Compound & Space group & Method & Result \\
\hline
Hf$_{2}$NiGe$_{2}$ & C2/m & DFT-r2SCAN & elastic constant (C46) 3.1 GPa \\
Cd$_{2}$AsCl$_{2}$ & P2$_{1}$/c & r2SCAN+rVV10 & elastic constant (C11) 73.3 GPa; elastic constant (C12) 27.3 GPa; elastic constant (C13) 34.2 GPa; elastic constant (C22) 63.1 GPa; elastic constant (C23) 31.5 GPa; elastic constant (C33) 46.5 GPa \\
YCu$_{9}$In$_{2}$ & R$\bar{3}$m & DFT-r2SCAN & elastic constant (C11) 182 GPa; elastic constant (C12) 87.1 GPa; elastic constant (C13) 92.2 GPa; elastic constant (C33) 193 GPa; elastic constant (C44) 43.5 GPa; elastic constant (C14) 7.7 GPa \\
ZrSnBi & P4/nmm & r2SCAN+rVV10 & elastic constant (C11) 155 GPa; elastic constant (C12) 72.2 GPa; elastic constant (C13) 46.1 GPa; elastic constant (C33) 169 GPa; elastic constant (C44) 50.5 GPa; elastic constant (C66) 90.4 GPa \\
CaMg$_{7}$Al$_{5}$ & Imm2 & DFT-r2SCAN & elastic constant (C44) 26.5 GPa; elastic constant (C55) 29.2 GPa; elastic constant (C66) 27.4 GPa \\
Sc$_{2}$CuGa$_{3}$ & P3m1 & DFT-r2SCAN & elastic constant (C11) 196 GPa; elastic constant (C12) 69.5 GPa; elastic constant (C13) 44.9 GPa; elastic constant (C33) 151 GPa; elastic constant (C44) 80.2 GPa; elastic constant (C14) 2.5 GPa \\
C$_{14}$H$_{18}$N$_{4}$O$_{12}$Zn & P$\bar{1}$ & r2SCAN+rVV10 & elastic constant (C11) 38.5 GPa; elastic constant (C12) 20.7 GPa; elastic constant (C13) 16.7 GPa; elastic constant (C22) 37.1 GPa; elastic constant (C23) 12.9 GPa; elastic constant (C33) 23.2 GPa \\
NH4SmHP3O10 & P-1 & r2SCAN+rVV10 & elastic constant (C11) 124 GPa; elastic constant (C12) 30.7 GPa; elastic constant (C13) 34.0 GPa; elastic constant (C22) 64.5 GPa; elastic constant (C23) 30.8 GPa; elastic constant (C33) 87.6 GPa \\
CaFe$_{2}$(P$_{2}$O$_{7}$)$_{2}$ & P$\bar{1}$ & r2SCAN+U & elastic constant (C44) 55.3 GPa; elastic constant (C55) 65.9 GPa; elastic constant (C66) 35.7 GPa; elastic constant (C14) 5.4 GPa; elastic constant (C15) -26.5 GPa; elastic constant (C16) 14.5 GPa \\
La$_{2}$Mg$_{4}$NiPd & Amm2 & DFT-r2SCAN & elastic constant (C11) 74.0 GPa; elastic constant (C12) 54.0 GPa; elastic constant (C13) 29.7 GPa; elastic constant (C22) 67.2 GPa; elastic constant (C23) 44.2 GPa; elastic constant (C33) 98.2 GPa \\
ordered Sn$_{0.5}$Ge$_{0.5}$S & Pmc2$_{1}$ & r2SCAN+rVV10 & elastic constant (C11) 90.3 GPa; elastic constant (C12) 35.0 GPa; elastic constant (C13) 17.2 GPa; elastic constant (C22) 39.9 GPa; elastic constant (C23) 15.0 GPa; elastic constant (C33) 54.2 GPa \\
W5Mo7 & P2/m & DFT-r2SCAN & elastic constant (C46) 21.9 GPa \\